compound  space group  case  method  remark  result
Cu2RbS4V  Ama2  Mg atom occupying a Cu lattice site (Mg(Cu)), Wyckoff position 4a (0, 0, 0.26)  r2SCAN with HSE06 band edges  -  no. of unpaired electrons for defect charge +1 0.00; no. of unpaired electrons for defect charge 0 1
AgAlMg2Se4  I-42m  Ag-on-Mg antisite (Ag(Mg))  r2SCAN+rVV10 with HSE06 band edges  -  no. of unpaired electrons for defect charge 0 1; no. of unpaired electrons for defect charge -1 0.00
FePS  P21/c  F on S's site  r2SCAN with HSE06 band edges  -  no. of unpaired electrons for defect charge +1 0.00; no. of unpaired electrons for defect charge 0 1
AgVO3·H2O  Pnma  Ag vacancy defect (Va(Ag))  r2SCAN+rVV10 with HSE06 band edges  further charges may be stable  no. of unpaired electrons for defect charge 0 1; no. of unpaired electrons for defect charge -1 0.00
Hf3N2O3  Cm  N-on-O antisite (N(O)), Wyckoff position 2a (0.11, 0, 0.18)  r2SCAN with HSE06 band edges  further charges may be stable  no. of unpaired electrons for defect charge 0 1; no. of unpaired electrons for defect charge -1 0.00
KLi4NbO5  P-1  W atom occupying a Nb lattice site (W(Nb))  r2SCAN with HSE06 band edges  -  no. of unpaired electrons for defect charge +1 0.00; no. of unpaired electrons for defect charge 0 1; no. of unpaired electrons for defect charge -1 2
IrO6Y3  R-3  Y vacancy defect (Vac(Y))  r2SCAN with HSE06 band edges  further charges may be stable  no. of unpaired electrons for defect charge -1 2; no. of unpaired electrons for defect charge -2 1; no. of unpaired electrons for defect charge -3 0.00
ordered In0.5Al0.5P  P-4m2  Al vacancy defect (Vac(Al))  r2SCAN with HSE06 band edges  -  no. of unpaired electrons for defect charge +3 0.00; no. of unpaired electrons for defect charge +1 0.00; no. of unpaired electrons for defect charge -2 1; no. of unpaired electrons for defect charge -3 0.00
ordered InAs0.25P0.75  P-43m  Ge atom occupying a P lattice site (Ge(P))  r2SCAN+rVV10 with HSE06 band edges  -  no. of unpaired electrons for defect charge 0 1; no. of unpaired electrons for defect charge -1 0.00
ordered Ga0.25Al0.75P  P-43m  Mg atom occupying an Al lattice site (Mg(Al))  r2SCAN with HSE06 band edges  further charges may be stable  no. of unpaired electrons for defect charge 0 1; no. of unpaired electrons for defect charge -1 0.00
CaO4Sc2  Cmcm  Li atom occupying a Ca lattice site (Li(Ca))  r2SCAN with HSE06 band edges  -  no. of unpaired electrons for defect charge +1 0.00; no. of unpaired electrons for defect charge 0 1; no. of unpaired electrons for defect charge -1 0.00
chalcopyrite GaAlAs2  I-42d  Al vacancy  r2SCAN with HSE06 band edges  further charges may be stable  no. of unpaired electrons for defect charge +1 0.00; no. of unpaired electrons for defect charge -1 2; no. of unpaired electrons for defect charge -2 1; no. of unpaired electrons for defect charge -3 0.00
Bi2CaO4  C2/c  Ca-on-Bi antisite (Ca(Bi)), 8f site at (0.08, 0.26, 0.99)  r2SCAN with HSE06 band edges  -  no. of unpaired electrons for defect charge +1 0.00; no. of unpaired electrons for defect charge 0 1; no. of unpaired electrons for defect charge -1 0.00
scheelite-type CaMoO4  I41/a  C atom occupying an O lattice site (C(O))  r2SCAN with HSE06 band edges  further charges may be stable  no. of unpaired electrons for defect charge +4 0.00; no. of unpaired electrons for defect charge +2 0.00; no. of unpaired electrons for defect charge +1 1; no. of unpaired electrons for defect charge 0 0.00; no. of unpaired electrons for defect charge -1 1; no. of unpaired electrons for defect charge -2 0.00
ordered InAs0.875P0.125  F-43m  P-on-In antisite (P(In)), on the 16e position, fractional coordinates 0.13, 0.13, 0.13  r2SCAN+rVV10 with HSE06 band edges  further charges may be stable  no. of unpaired electrons for defect charge +2 0.00; no. of unpaired electrons for defect charge +1 1
LiCa2C3H  P4/mbm  H vacancy defect (Vac(H))  r2SCAN with HSE06 band edges  -  no. of unpaired electrons for defect charge +1 0.00; no. of unpaired electrons for defect charge 0 1; no. of unpaired electrons for defect charge -1 0.00
21R-SiC  R3m  Ni on Si's site, site 3a at 0 0 0.24  r2SCAN with HSE06 band edges  -  no. of unpaired electrons for defect charge +2 0.00; no. of unpaired electrons for defect charge +1 1; no. of unpaired electrons for defect charge 0 2; no. of unpaired electrons for defect charge -1 3; no. of unpaired electrons for defect charge -2 2
O3PbZr  Pbam  Fe atom occupying a Zr lattice site (Fe(Zr))  r2SCAN with HSE06 band edges  further charges may be stable  no. of unpaired electrons for defect charge +1 3; no. of unpaired electrons for defect charge 0 4; no. of unpaired electrons for defect charge -1 5; no. of unpaired electrons for defect charge -2 4
ordered MgTe0.25Se0.5S0.25  P-4m2  Ni atom occupying a Mg lattice site (Ni(Mg)), 2g (0, 0.5, 0.15)  r2SCAN+rVV10 with HSE06 band edges  -  no. of unpaired electrons for defect charge +1 3; no. of unpaired electrons for defect charge 0 2; no. of unpaired electrons for defect charge -1 1
AlO4V  P-1  vanadium vacancy defect (Va(V)), on the 2i (0.0, 0.5, 0.76) site  r2SCAN with HSE06 band edges  further charges may be stable  no. of unpaired electrons for defect charge +1 0.00; no. of unpaired electrons for defect charge 0 1; no. of unpaired electrons for defect charge -1 2; no. of unpaired electrons for defect charge -3 0.00
CuAu-ordered InGaP2  P-4m2  Ce on In's site  r2SCAN with HSE06 band edges  further charges may be stable  no. of unpaired electrons for defect charge +1 0.00; no. of unpaired electrons for defect charge 0 1
tetragonal AgGaS2  -  Mg atom occupying a Ga lattice site (Mg(Ga))  r2SCAN with HSE06 band edges  further charges may be stable  no. of unpaired electrons for defect charge 0 1; no. of unpaired electrons for defect charge -1 0.00
ordered Mg0.8Cd0.2S  I-4m2  Cd vacancy defect (Vac(Cd))  r2SCAN with HSE06 band edges  -  no. of unpaired electrons for defect charge +4 0.00; no. of unpaired electrons for defect charge +3 1; no. of unpaired electrons for defect charge +2 0.00; no. of unpaired electrons for defect charge -1 1; no. of unpaired electrons for defect charge -2 0.00
Ba2C6CaN6O6  R-3  La atom occupying a Ca lattice site (La(Ca))  r2SCAN with HSE06 band edges  further charges may be stable  no. of unpaired electrons for defect charge +1 0.00; no. of unpaired electrons for defect charge -1 0.00; no. of unpaired electrons for defect charge -2 1; no. of unpaired electrons for defect charge -3 0.00